DFT results

r²SCAN run on MgRh₂Ga₂ intermetallic [P4/mbm] finished: imaginary part of the interband dielectric function at 3 eV = 9.1, imaginary part of the interband dielectric function at 5 eV = 9.5
r²SCAN run on VRh2Ir [Amm2] finished: imaginary part of the interband dielectric function at 3 eV = 31, imaginary part of the interband dielectric function at 5 eV = 8.3
r²SCAN run on Sr2ScPt4Si3 [P-4m2] finished: imaginary part of the interband dielectric function at 3 eV = 11, imaginary part of the interband dielectric function at 5 eV = 6.8
r²SCAN run on Ti₅S₄ (titanium sulfide) [I4/m] finished: imaginary part of the interband dielectric function at 0.5 eV = 59, imaginary part of the interband dielectric function at 0.75 eV = 43, imaginary part of the interband dielectric function at 1 eV = 33, imaginary part of the interband dielectric function at 1.25 eV = 29, imaginary part of the interband dielectric function at 1.5 eV = 18, imaginary part of the interband dielectric function at 2 eV = 15
r²SCAN run on Co₃Cu intermetallic [R-3m] finished: imaginary part of the interband dielectric function at 0.5 eV = 45, imaginary part of the interband dielectric function at 0.75 eV = 40, imaginary part of the interband dielectric function at 1 eV = 32, imaginary part of the interband dielectric function at 1.25 eV = 25, imaginary part of the interband dielectric function at 1.5 eV = 22, imaginary part of the interband dielectric function at 2 eV = 19
r²SCAN run on La₆MgAg₅ intermetallic [Immm] finished: imaginary part of the interband dielectric function at 3 eV = 7.9, imaginary part of the interband dielectric function at 5 eV = 4.2
r²SCAN run on Zr₃Rh intermetallic [Cmcm] finished: imaginary part of the interband dielectric function at 3 eV = 16, imaginary part of the interband dielectric function at 5 eV = 10
r²SCAN run on SmCo₂B₂ (samarium cobalt boride) [I4/mmm] finished: imaginary part of the interband dielectric function at 0.5 eV = 18, imaginary part of the interband dielectric function at 0.75 eV = 18, imaginary part of the interband dielectric function at 1 eV = 30, imaginary part of the interband dielectric function at 1.25 eV = 24, imaginary part of the interband dielectric function at 1.5 eV = 20, imaginary part of the interband dielectric function at 2 eV = 16
r²SCAN run on Sr₂Rh₄InAs₃ (strontium rhodium indium arsenide) [P-4m2] finished: imaginary part of the interband dielectric function at 0.5 eV = 61, imaginary part of the interband dielectric function at 0.75 eV = 51, imaginary part of the interband dielectric function at 1 eV = 31, imaginary part of the interband dielectric function at 1.25 eV = 26, imaginary part of the interband dielectric function at 1.5 eV = 21, imaginary part of the interband dielectric function at 2 eV = 14
r²SCAN run on NiPd₃As₈ (nickel palladium arsenide) [R-3] finished: imaginary part of the interband dielectric function at 0.5 eV = 17, imaginary part of the interband dielectric function at 0.75 eV = 33, imaginary part of the interband dielectric function at 1 eV = 28, imaginary part of the interband dielectric function at 1.25 eV = 32, imaginary part of the interband dielectric function at 1.5 eV = 32, imaginary part of the interband dielectric function at 2 eV = 33
r²SCAN run on Sr₂Ni₄SbAs₃ [P-4m2] finished: imaginary part of the interband dielectric function at 0.5 eV = 61, imaginary part of the interband dielectric function at 0.75 eV = 38, imaginary part of the interband dielectric function at 1 eV = 27, imaginary part of the interband dielectric function at 1.25 eV = 16, imaginary part of the interband dielectric function at 1.5 eV = 12, imaginary part of the interband dielectric function at 2 eV = 8.3
r²SCAN run on Pd₂PtGe (palladium platinum germanide) [P4/mmm] finished: imaginary part of the interband dielectric function at 0.5 eV = 26, imaginary part of the interband dielectric function at 0.75 eV = 24, imaginary part of the interband dielectric function at 1 eV = 26, imaginary part of the interband dielectric function at 1.25 eV = 32, imaginary part of the interband dielectric function at 1.5 eV = 36, imaginary part of the interband dielectric function at 2 eV = 52
r²SCAN run on SrCaCu₄Ge₂ (strontium calcium copper germanide) [P-6m2] finished: imaginary part of the interband dielectric function at 0.5 eV = 30, imaginary part of the interband dielectric function at 0.75 eV = 19, imaginary part of the interband dielectric function at 1 eV = 13, imaginary part of the interband dielectric function at 1.25 eV = 14, imaginary part of the interband dielectric function at 1.5 eV = 13, imaginary part of the interband dielectric function at 2 eV = 12
r²SCAN run on ScPd₂Al₂ intermetallic [C2/m] finished: imaginary part of the interband dielectric function at 3 eV = 13, imaginary part of the interband dielectric function at 5 eV = 8.0
r²SCAN run on Hf3Ir2Si3 [Cmcm] finished: imaginary part of the interband dielectric function at 3 eV = 16, imaginary part of the interband dielectric function at 5 eV = 11
r²SCAN run on MgZr₂TiC (magnesium zirconium titanium carbide) [P4/mmm] finished: imaginary part of the interband dielectric function at 0.5 eV = 50, imaginary part of the interband dielectric function at 0.75 eV = 20, imaginary part of the interband dielectric function at 1 eV = 24, imaginary part of the interband dielectric function at 1.25 eV = 22, imaginary part of the interband dielectric function at 1.5 eV = 22, imaginary part of the interband dielectric function at 2 eV = 18
r²SCAN run on Y₂CuGe₃ (yttrium copper germanide) [Pmm2] finished: imaginary part of the interband dielectric function at 0.5 eV = 25, imaginary part of the interband dielectric function at 0.75 eV = 21, imaginary part of the interband dielectric function at 1 eV = 24, imaginary part of the interband dielectric function at 1.25 eV = 32, imaginary part of the interband dielectric function at 1.5 eV = 23, imaginary part of the interband dielectric function at 2 eV = 22
r²SCAN+rVV10 run on PtIrTe₄ (platinum iridium telluride) [P2/m] finished: imaginary part of the interband dielectric function at 0.5 eV = 12, imaginary part of the interband dielectric function at 0.75 eV = 22, imaginary part of the interband dielectric function at 1 eV = 28, imaginary part of the interband dielectric function at 1.25 eV = 27, imaginary part of the interband dielectric function at 1.5 eV = 25, imaginary part of the interband dielectric function at 2 eV = 21
r²SCAN run on TiRuGa intermetallic [I4mm] finished: imaginary part of the interband dielectric function at 3 eV = 23, imaginary part of the interband dielectric function at 5 eV = 12
r²SCAN run on Sc₅Pt₆In intermetallic [Immm] finished: imaginary part of the interband dielectric function at 3 eV = 5.3, imaginary part of the interband dielectric function at 5 eV = 15
r²SCAN run on Ti₄FeCo intermetallic [P4/mmm] finished: imaginary part of the interband dielectric function at 3 eV = 20, imaginary part of the interband dielectric function at 5 eV = 9.7
r²SCAN run on HfPd2Zn [I4/mmm] finished: imaginary part of the interband dielectric function at 0.5 eV = 41, imaginary part of the interband dielectric function at 0.75 eV = 34, imaginary part of the interband dielectric function at 1 eV = 29, imaginary part of the interband dielectric function at 1.25 eV = 29, imaginary part of the interband dielectric function at 1.5 eV = 26, imaginary part of the interband dielectric function at 2 eV = 22
r²SCAN run on Zr3GeN [Cmcm] finished: imaginary part of the interband dielectric function at 0.5 eV = 39, imaginary part of the interband dielectric function at 0.75 eV = 34, imaginary part of the interband dielectric function at 1 eV = 29, imaginary part of the interband dielectric function at 1.25 eV = 28, imaginary part of the interband dielectric function at 1.5 eV = 23, imaginary part of the interband dielectric function at 2 eV = 17
r²SCAN run on WRu₂Ir intermetallic [Amm2] finished: imaginary part of the interband dielectric function at 3 eV = 42, imaginary part of the interband dielectric function at 5 eV = 14
r²SCAN run on Mn₂MoAl intermetallic [P4/mmm] finished: imaginary part of the interband dielectric function at 3 eV = 22, imaginary part of the interband dielectric function at 5 eV = 10
r²SCAN run on La₅Zn₂Sn₅ intermetallic [C2/m] finished: imaginary part of the interband dielectric function at 0.5 eV = 36, imaginary part of the interband dielectric function at 0.75 eV = 38, imaginary part of the interband dielectric function at 1 eV = 30, imaginary part of the interband dielectric function at 1.25 eV = 24, imaginary part of the interband dielectric function at 1.5 eV = 21, imaginary part of the interband dielectric function at 2 eV = 17
r²SCAN run on Ti10Ge3Si3 [P-62m] finished: imaginary part of the interband dielectric function at 3 eV = 10, imaginary part of the interband dielectric function at 5 eV = 8.9
r²SCAN run on Sc₂CuAu intermetallic [Fm-3m] finished: imaginary part of the interband dielectric function at 0.5 eV = 101, imaginary part of the interband dielectric function at 0.75 eV = 24, imaginary part of the interband dielectric function at 1 eV = 11, imaginary part of the interband dielectric function at 1.25 eV = 6.0, imaginary part of the interband dielectric function at 1.5 eV = 6.1, imaginary part of the interband dielectric function at 2 eV = 4.9
r²SCAN+rVV10 run on Y₈SnBi₃Te₄ (yttrium tin bismuth telluride) [R-3m] finished: imaginary part of the interband dielectric function at 3 eV = 9.1, imaginary part of the interband dielectric function at 5 eV = 9.0
r²SCAN run on BaInGe [P63/mmc] finished: imaginary part of the interband dielectric function at 3 eV = 12, imaginary part of the interband dielectric function at 5 eV = 6.8
r²SCAN run on MgAu₃Al intermetallic [Pmmm] finished: imaginary part of the interband dielectric function at 3 eV = 5.5, imaginary part of the interband dielectric function at 5 eV = 3.9
r²SCAN+U run on Li₂FeRh₃O₈ (lithium iron rhodium oxide) [R-3m] finished: imaginary part of the interband dielectric function at 0.5 eV = 12, imaginary part of the interband dielectric function at 0.75 eV = 7.7, imaginary part of the interband dielectric function at 1 eV = 4.5, imaginary part of the interband dielectric function at 1.25 eV = 0.99, imaginary part of the interband dielectric function at 1.5 eV = 0.14, imaginary part of the interband dielectric function at 2 eV = 0.74